Computed values

Formula & Symmetry & System & Functional & Remark & Result \\
\hline
In6Sn & R-3 & - & r²SCAN & - & nearest neighbours (In–In) 3.07 Å; nearest neighbours (Sn–Sn) 3.07 Å \\
a-O0.6364Zr0.1818Al0.1818 & - & C dopant on an O site, mean over sites & HSE & this method failed its lab check; a learned potential made the glass & transition level above valence band (0/-2) 3.51 eV; transition level below conduction band (0/-2) 1.76 eV; transition level above valence band (+2/-1) 3.19 eV; transition level below conduction band (+2/-1) 2.08 eV; transition level above valence band (+1/-2) 3.38 eV; transition level below conduction band (+1/-2) 1.89 eV \\
TlCdBr3(001) & Pnma & outermost layer Br, subsurface Tl & r2SCAN+rVV10 & - & computed gap at face 3.12 eV \\
Sn5GeSi4C2 & Cm & +2% biaxial strain in the (001) plane, other dimensions held & r²SCAN & - & lowest optical phonon at the zone centre (negative if imaginary) 65.52 cm⁻¹ \\
Ba2Sb2O5 & P2_1/c & - & DFT-LDA & - & formation energy -2.41 eV/atom \\
Al7P3As2Sb2 & R3m & - & GGA-PBEsol & - & lowest optical phonon at the zone centre (negative if imaginary) 35.76 cm⁻¹; mean lattice thermal conductivity at 300 K 19.38 W/(m K); lattice thermal conductivity across the c axis at 300 K 23.60 W/(m K); mean lattice thermal conductivity at 300 K with a single isotope of each element 19.48 W/(m K) \\
Y2Mg2Pd3 & C2/m & - & r²SCAN & - & elastic constant (C44) 38.5 GPa; elastic constant (C55) 29.7 GPa; elastic constant (C66) 35.5 GPa; elastic constant (C15) -11.1 GPa; elastic constant (C25) 5.6 GPa; elastic constant (C35) 4.9 GPa \\
baddeleyite-type HfO2 & - & complex formed by a C dopant on an O site and a La dopant on a Hf site & r²SCAN & - & transition level above valence band (+3/+2) 2.20 eV; transition level above valence band (+2/0) 2.25 eV; transition level above valence band (0/-1) 2.50 eV; transition level above valence band (-1/-2) 2.77 eV; transition level above valence band (-2/-3) 3.13 eV \\
Zr8Bi2S & C2/m & - & r²SCAN & - & interband ε2 (0.5 eV) 62; interband ε2 (0.75 eV) 39; interband ε2 (1 eV) 31; interband ε2 (1.25 eV) 26; interband ε2 (1.5 eV) 25; interband ε2 (2 eV) 20 \\
ZrTa2Zn & P4/nmm & - & r²SCAN & - & density 11.82 g/cm³; energy above competing phases 15 meV/atom; cohesive energy 5.92 eV/atom; states at Fermi level 0.73 per eV per atom \\
Sm2SCl4 & C2/c & neutral missing Cl atom, site 8f at 0.09 0.4 0.42, Cl-rich & r²SCAN & - & unrelaxed formation energy 4.43 eV; change of net moment without 4f moments 1 μB \\
CuIrS2 & C2/m & - & HSE & - & computed least direct gap 1.75 eV; computed band gap with spin-orbit coupling 1.35 eV; computed least direct gap with spin-orbit coupling 1.77 eV \\
Sr3Ga2O6 & I4/mmm & interstitial Sr & r2SCAN with HSE06 band edges & further charges may be stable & transition level above valence band (+2/+1) 2.76 eV; transition level below conduction band (+2/+1) 0.09 eV; transition level above valence band (+1/0) 2.83 eV; transition level below conduction band (+1/0) 0.02 eV \\
CaAlTeO6 & P-31c & - & r²SCAN & - & quadrupole coupling size (O) 5.17 MHz; highest NQR line (O) 1.50 MHz \\
La2Au6Sn & P-3m1 & - & r²SCAN & - & states at the Fermi level 0.41 per eV per atom \\
K2NiVS4 & Fddd & at 300 K & r2SCAN+rVV10 & - & median speed (heat carriers along the worst direction) 1.4 km/s; median lifetime (heat carriers along the worst direction) 5.6 ps \\